Calculated properties

r2SCAN+rVV10 predicts that ZnCdMg2O4 (space group Amm2) has a cell volume of 204.1 Å³ and a number of formula units Z of 2. SevenNet-l3i5 (machine-learned potential) predicts that InCaCl3 (space group Cmcm) has a cell volume V of 591.4 Å³ and a number of formula units Z of 4. r2SCAN+U gives Ni3Fe2GeO8 (space group R-3m) a volume of the unit cell (hexagonal axes) of 428.4 Å³ and a number of formula units Z of 3. r2SCAN meta-GGA predicts that ReCsCl6 (space group R-3m) has a unit cell volume (hexagonal axes, 24 atoms) of 744.3 Å³. r2SCAN meta-GGA predicts that InPdF6 (space group P-1) has a unit cell volume (Z = 1) of 108.6 Å³ and a volume per atom of 13.57 Å³. DFT (PBEsol) predicts that TaTi2Fe (space group Ama2) has a volume of the unit cell (16 atoms) of 237.4 Å³. DFT-LDA predicts that ordered RuAl0.25Ga0.75 (space group Im-3m) has a conventional cell volume (16 atoms) of 208.4 Å³. r2SCAN meta-GGA gives ordered Cd0.5Zn0.5O (space group P3m1) a unit-cell volume (4 atoms) of 51.36 Å³. r2SCAN meta-GGA predicts that Co2YB2 (space group I4/mmm) has a cell volume (10 atoms) of 117.5 Å³ and a volume per atom of 11.75 Å³. r2SCAN meta-GGA predicts that Ag2BaSiSe2S2 (space group C2) has a unit cell volume (16 atoms) of 398.1 Å³ and a volume per atom of 24.88 Å³. r2SCAN+rVV10 predicts that CdFr2Se2 (space group Ibam) has a unit-cell volume (Z = 4) of 786.8 Å³ and a volume per atom of 39.34 Å³. r2SCAN+rVV10 predicts that BaZrSe3 (space group Pnma) has a cell volume of 546.6 Å³ and a number of atoms in the cell of 20.